Simulation summary

## Nb-W-Pd compound NbWPd6 in Pmm2
r²SCAN results
interband contribution to ε_2 at 3 eV: 30
interband contribution to ε_2 at 5 eV: 7.8

## Mg-Rh-Ga compound MgRh2Ga in P4/mmm
r²SCAN results
interband contribution to ε_2 at 0.5 eV: 17
interband contribution to ε_2 at 0.75 eV: 15
interband contribution to ε_2 at 1 eV: 15
interband contribution to ε_2 at 1.25 eV: 15
interband contribution to ε_2 at 1.5 eV: 16
interband contribution to ε_2 at 2 eV: 16

## Ca-Mg-Au-Ga compound Ca2Mg3Au2Ga in Cm
r²SCAN results
interband contribution to ε_2 at 3 eV: 9.1
interband contribution to ε_2 at 5 eV: 3.1

## Ag-In compound Ag3In4 in P6/mmm
r²SCAN results
interband contribution to ε_2 at 3 eV: 5.4
interband contribution to ε_2 at 5 eV: 2.4

## AuTe2Cl in Cmcm
r2SCAN+rVV10 results
interband contribution to ε_2 at 3 eV: 9.9
interband contribution to ε_2 at 5 eV: 6.9

## Co2ZnGa in P4/mmm
r²SCAN results
interband contribution to ε_2 at 0.5 eV: 26
interband contribution to ε_2 at 0.75 eV: 30
interband contribution to ε_2 at 1 eV: 30
interband contribution to ε_2 at 1.25 eV: 26
interband contribution to ε_2 at 1.5 eV: 26
interband contribution to ε_2 at 2 eV: 20

## Mo6ZnSi (molybdenum zinc silicide) in Pm-3
r²SCAN results
interband contribution to ε_2 at 3 eV: 28
interband contribution to ε_2 at 5 eV: 14

## Ca-Au-Zn compound Ca2Au2Zn in Immm
r²SCAN results
interband contribution to ε_2 at 0.5 eV: 79
interband contribution to ε_2 at 0.75 eV: 59
interband contribution to ε_2 at 1 eV: 29
interband contribution to ε_2 at 1.25 eV: 28
interband contribution to ε_2 at 1.5 eV: 19
interband contribution to ε_2 at 2 eV: 6.7